DFT results

| formula | functional | remark | Allen-Feldman thermal conductivity at 100 K [W m⁻¹ K⁻¹] | Allen-Feldman thermal conductivity at 150 K [W m⁻¹ K⁻¹] | Allen-Feldman thermal conductivity at 200 K [W m⁻¹ K⁻¹] | Allen-Feldman thermal conductivity at 250 K [W m⁻¹ K⁻¹] | Allen-Feldman thermal conductivity at 400 K [W m⁻¹ K⁻¹] | Allen-Feldman thermal conductivity at 500 K [W m⁻¹ K⁻¹] |
|---|---|---|---|---|---|---|---|---|
| amorphous Hf0.6Lu0.4O0.72N0.72 | r²SCAN+rVV10 | a learned potential made the glass; this method failed its lab check; its conductivities tend to be low | 0.402 | 0.525 | 0.618 | 0.687 | 0.798 | 0.832 |